Computed values

[r2SCAN+D3(BJ)] W4As4I3Br (Pm, No. 6): cell volume = 272.4 Å³, number of formula units Z = 1
[GGA-PBE] Ga4Al3Sb3As4 (R3m): unit cell volume (hexagonal axes) = 1109 Å³, number of atoms in the cell = 42
[r²SCAN] W2PtAg (Amm2, No. 38): unit cell volume = 252.6 Å³, number of atoms in the cell = 16, volume per atom = 15.79 Å³
[MEAM (force field)] Fe4CoNi (Pm, No. 6): unit cell volume = 69.31 Å³, number of atoms in the cell = 6, volume per atom = 11.55 Å³
[GGA-PBEsol] Ag5Zn4 (I4/mmm, No. 139): unit cell volume (Z = 2) = 278.8 Å³
[r²SCAN] Y3Ag4Ge4 (Immm, No. 71): volume of the conventional unit cell (22 atoms) = 442.2 Å³, volume per atom = 20.10 Å³
[PET-MAD-S 1.6 (machine-learned potential)] InGaAl2P4 (I-4): volume of the unit cell (16 atoms) = 346.2 Å³
[MACE-MPA-0 (machine-learned potential)] Li2NiCo3O8 (R3m, No. 160): unit cell volume (hexagonal axes, 42 atoms) = 400.2 Å³
[LDA] SrPd2SiP (I4mm, No. 107): unit cell volume = 171.7 Å³, number of atoms in the cell = 10, volume per atom = 17.17 Å³
[r2SCAN+U] Mg30CoVO32 (P4/mmm, No. 123): volume of the unit cell (64 atoms) = 597.8 Å³
[r²SCAN] Ca3Si2As4 (P2_1/c, No. 14): conventional cell volume (36 atoms) = 856.1 Å³
[r²SCAN] RbKSnO3 (C2/c, No. 15): volume of the unit cell (Z = 4) = 447.8 Å³
[PET-MAD-S 1.6 (machine-learned potential)] CsKHfF6 (P3m1, No. 156): cell volume V = 159.7 Å³, number of atoms in the cell = 9
[r2SCAN+rVV10] Tl2Sn2S3 (C2/c, No. 15): unit cell volume (Z = 4) = 763.3 Å³
[GGA-PBEsol] BaAuSi3 (I4mm): conventional cell volume = 199.8 Å³, number of formula units Z = 2
[r2SCAN+rVV10] Pb4HfTi3O16 (P2/c, No. 13): unit cell volume = 571.7 Å³, number of formula units Z = 2